Computed values

We ran r²SCAN+U+rVV10 on CrSn3Br2Cl6 (space group C2/m) and found that its total spin moment is 0.00 μB/formula unit. We ran HSE06 hybrid DFT on Ba2HfSnO6 (space group I4/mmm) and found that its total spin moment is 0.00 μB/formula unit. We ran r2SCAN meta-GGA on KTlAl2O4 (space group R-3m) and found that its total spin moment is 0.00 μB/formula unit. When LuYO3 (space group P6_3/mmc) is calculated with r2SCAN meta-GGA, the total spin moment is 0.00 μB/formula unit. When MnSbF8 (space group Cc) is calculated with r²SCAN+U+rVV10, the total spin moment is 0.00 μB/formula unit. When Sr2CrNbO6 (space group C2/m) is calculated with HSE06 hybrid DFT (remark: not the ground state), the total spin moment is 3.0 μB/formula unit. When InGa3Te4 (space group P6_3mc) is calculated with r2SCAN meta-GGA, the total spin moment is 0.00 μB/formula unit. We ran DFT (PBEsol) on TiNb2Fe2Ru2Ga (space group P-4m2) (remark: the magnetic order is undecided) and found that its total spin moment is 0.00 μB/formula unit. When BaSb2 (space group P2_1/m) is calculated with r2SCAN meta-GGA, the total spin moment is 0.00 μB/formula unit. When KNaFe2F7 (space group Imm2) is calculated with r2SCAN meta-GGA (remark: another spin order may be lower), the total spin moment is 0.60 μB/formula unit. We ran DFT (PBEsol) on Ca5V4O9 (space group C2/m) and found that its total spin moment is 0.00 μB/formula unit. We ran r2SCAN meta-GGA on YFeB (space group P4/nmm) and found that its total spin moment is 1.14 μB/formula unit. We ran r2SCAN meta-GGA on Co6B (space group P6_3/mmc) and found that its total spin moment is 9.03 μB/formula unit. We ran r²SCAN+U on Cd2VO3(PO4) (space group P2_1/m) and found that its total spin moment is 0.00 μB/formula unit. When Tl2In2SeS3 (space group Fmm2) is calculated with r²SCAN+rVV10, the total spin moment is 0.00 μB/formula unit. We ran r2SCAN meta-GGA on LaCo2Sb2 (space group Fmmm) (remark: another spin order may be lower) and found that its total spin moment is 1.96 μB/formula unit. When Cs2MoI6 (space group P-3m1) is calculated with HSE06 hybrid DFT (remark: another spin order may be lower), the total spin moment is 2.00 μB/formula unit. When Sr2TiTaO6 (space group P-1) is calculated with r²SCAN+U, the total spin moment is 0.00 μB/formula unit. When Co3TeO5 (space group P3_121) is calculated with r²SCAN+U+rVV10 (remark: the magnetic order is undecided), the total spin moment is 1.00 μB/formula unit. We ran HSE06+D3 on LiGdF4 (space group I41/a) (remark: in its own antiferromagnetic order) and found that its total spin moment is 0.00 μB/formula unit. We ran DFT (PBEsol) on Pd4Ni (space group C2/m) (remark: doubtful; another spin order may be lower) and found that its total spin moment is 2.17 μB/formula unit. We ran HSE06 hybrid DFT on Sr2AgAlAs2Se (space group P2/m) and found that its total spin moment is 0.00 μB/formula unit. When BaScF5 (space group C2/c) is calculated with r2SCAN meta-GGA, the total spin moment is 0.00 μB/formula unit. We ran DFT (PBEsol) on CsCuCl3 (space group P6_3/mmc) and found that its total spin moment is 1.00 μB/formula unit. When Sr2PN3 (space group Cmce) is calculated with r²SCAN+rVV10, the total spin moment is 0.00 μB/formula unit. When MnCrF7 (space group C2) is calculated with r²SCAN+U+rVV10 (remark: the magnetic order is undecided), the total spin moment is 3.00 μB/formula unit. When NaTa(BO3)2 (space group R-3) is calculated with r²SCAN+rVV10, the total spin moment is 0.00 μB/formula unit. When Tl2OsO2Cl4 (space group I4/mmm) is calculated with r²SCAN+rVV10, the total spin moment is 0.00 μB/formula unit. When ZnO (space group P3m1) is calculated with HSE06 hybrid DFT, the total spin moment is 0.00 μB/formula unit. When HfZr5C5 (space group Cm) is calculated with r2SCAN meta-GGA, the total spin moment is 0.00 μB/formula unit. We ran r2SCAN meta-GGA on Cu5Ni (space group P-6m2) and found that its total spin moment is 0.26 μB/formula unit. We ran r2SCAN meta-GGA on BaMg6Hg2 (space group P4/mmm) and found that its total spin moment is 0.00 μB/formula unit.